DFT results

r²SCAN+rVV10 predicts that TiSn2Se6 (C2/m) has a theoretical density of 5.547 g/cm³, a ⟨dNN⟩ of 2.636 angstrom, an a of 13.90 angstrom, a lattice constant b of 3.740 angstrom, a unit-cell edge length c of 9.086 angstrom and a lattice parameter β (conventional cell) of 105.8 degrees.
HSE06 + spin-orbit coupling predicts that conduction-band electrons in tetragonal Ba2Ca2Bi2Se (I4/mmm, tetragonal) has a Seebeck coefficient at 900 K and a carrier concentration of 1e+18 cm⁻³ of -50 uV/K, a Seebeck coefficient at 900 K and a carrier concentration of 1e+19 cm⁻³ of -263 uV/K and a Seebeck coefficient at 900 K and a carrier concentration of 1e+20 cm⁻³ of -147 uV/K.
r²SCAN with HSE06 band edges gives N on O's site in Ca4Si2O7F2 (P21/c) (site 4e at 0.44 0.23 0.62) (remark: further charges may be stable) a (0/1−) level relative to the valence band maximum of 2.57 eV and a (0/1−) level's depth below the conduction band minimum of 3.88 eV.
r²SCAN+rVV10 predicts that trigonal Cs3IBr2 (P-3m1, trigonal) has a Cs–Br nearest-neighbor distance of 3.62 angstrom and a Cs–I nearest-neighbor distance of 3.81 angstrom.